When C2 Ti1 W1 in #160 is calculated with DFT (PBEsol), the cell volume (hexagonal axes, Z = 3) is 121.5 Å³.